First-principles data

- PdCu2Al3 (P-3m1): r²SCAN unit cell volume (Z = 1) 80.10 Å³
- Co2Ir3Al4 (Pmmm): PBEsol cell volume (Z = 1) 145.7 Å³, volume per atom 16.19 Å³